Simulation summary

Ni3La2Si (P63/mmc) by r2SCAN meta-GGA => ε_2^inter(3 eV) 15, ε_2^inter(5 eV) 9.4
Al2Au2Sc (P4/nmm) by r2SCAN meta-GGA => ε_2^inter(3 eV) 15, ε_2^inter(5 eV) 6.4
GaAgY (P-6m2) by r2SCAN meta-GGA => ε_2^inter(0.5 eV) 36, ε_2^inter(0.75 eV) 40, ε_2^inter(1 eV) 38, ε_2^inter(1.25 eV) 27, ε_2^inter(1.5 eV) 23, ε_2^inter(2 eV) 18
NiTi2N (Cmcm) by r2SCAN meta-GGA => ε_2^inter(3 eV) 16, ε_2^inter(5 eV) 7.3
AlScY (Cmcm) by r2SCAN meta-GGA => ε_2^inter(3 eV) 12, ε_2^inter(5 eV) 5.0
SnY4Sb2Se (P2/m) by r²SCAN+rVV10 => ε_2^inter(0.5 eV) 23, ε_2^inter(0.75 eV) 18, ε_2^inter(1 eV) 14, ε_2^inter(1.25 eV) 12, ε_2^inter(1.5 eV) 11, ε_2^inter(2 eV) 11
AgPtMg2 (Pmmm) by r2SCAN meta-GGA => ε_2^inter(3 eV) 6.5, ε_2^inter(5 eV) 3.6
Co3PtSe8 (C2/m) by r²SCAN+rVV10 => ε_2^inter(3 eV) 12, ε_2^inter(5 eV) 6.0
Mo8WNb3 (Immm) by r2SCAN meta-GGA => ε_2^inter(0.5 eV) 36, ε_2^inter(0.75 eV) 26, ε_2^inter(1 eV) 34, ε_2^inter(1.25 eV) 37, ε_2^inter(1.5 eV) 33, ε_2^inter(2 eV) 25
MoVNb4 (P-3m1) by r2SCAN meta-GGA => ε_2^inter(0.5 eV) 125, ε_2^inter(0.75 eV) 50, ε_2^inter(1 eV) 30, ε_2^inter(1.25 eV) 25, ε_2^inter(1.5 eV) 23, ε_2^inter(2 eV) 25
Sc3ZrIr4 (R-3m) by r2SCAN meta-GGA => ε_2^inter(0.5 eV) 64, ε_2^inter(0.75 eV) 38, ε_2^inter(1 eV) 26, ε_2^inter(1.25 eV) 27, ε_2^inter(1.5 eV) 25, ε_2^inter(2 eV) 12
Al3CuLa2 (Fmmm) by r2SCAN meta-GGA => ε_2^inter(3 eV) 9.3, ε_2^inter(5 eV) 9.5
Rh2SrBaGe2 (P4mm) by r²SCAN+rVV10 => ε_2^inter(0.5 eV) 30, ε_2^inter(0.75 eV) 21, ε_2^inter(1 eV) 25, ε_2^inter(1.25 eV) 14, ε_2^inter(1.5 eV) 17, ε_2^inter(2 eV) 12
ZrCuGe2 (P4/nmm) by r2SCAN meta-GGA => ε_2^inter(0.5 eV) 32, ε_2^inter(0.75 eV) 24, ε_2^inter(1 eV) 26, ε_2^inter(1.25 eV) 33, ε_2^inter(1.5 eV) 27, ε_2^inter(2 eV) 23
Au2AgCu (P4/mmm) by r2SCAN meta-GGA => ε_2^inter(0.5 eV) 26, ε_2^inter(0.75 eV) 19, ε_2^inter(1 eV) 11, ε_2^inter(1.25 eV) 5.1, ε_2^inter(1.5 eV) 2.7, ε_2^inter(2 eV) 3.9
CoHoGe2 (Cmcm) by r2SCAN meta-GGA => ε_2^inter(0.5 eV) 41, ε_2^inter(0.75 eV) 28, ε_2^inter(1 eV) 20, ε_2^inter(1.25 eV) 16, ε_2^inter(1.5 eV) 16, ε_2^inter(2 eV) 11
Sn2CaP2 (R-3m) by r²SCAN+rVV10 => ε_2^inter(3 eV) 22, ε_2^inter(5 eV) 11
Ni3CoP2 (Ibam) by r2SCAN meta-GGA => ε_2^inter(0.5 eV) 41, ε_2^inter(0.75 eV) 30, ε_2^inter(1 eV) 35, ε_2^inter(1.25 eV) 28, ε_2^inter(1.5 eV) 19, ε_2^inter(2 eV) 16
AgSn2SeS3 (R-3m) by r²SCAN+rVV10 => ε_2^inter(0.5 eV) 4.7, ε_2^inter(0.75 eV) 0.59, ε_2^inter(1 eV) 0.00, ε_2^inter(1.25 eV) 0.00, ε_2^inter(1.5 eV) 0.09, ε_2^inter(2 eV) 4.0
Be2Ir2CoFeSi2 (P-4m2) by r2SCAN meta-GGA => ε_2^inter(3 eV) 15, ε_2^inter(5 eV) 6.9
Nb2VB2 (P4/mbm) by r2SCAN meta-GGA => ε_2^inter(0.5 eV) 45, ε_2^inter(0.75 eV) 44, ε_2^inter(1 eV) 42, ε_2^inter(1.25 eV) 33, ε_2^inter(1.5 eV) 28, ε_2^inter(2 eV) 25
Co2Te3Se (C2/m) by r²SCAN+rVV10 => ε_2^inter(3 eV) 9.0, ε_2^inter(5 eV) 6.2
TaIr2Cu (I4/mmm) by r2SCAN meta-GGA => ε_2^inter(3 eV) 24, ε_2^inter(5 eV) 15
V2Cr3 (I4/mmm) by r2SCAN meta-GGA => ε_2^inter(3 eV) 32, ε_2^inter(5 eV) 9.4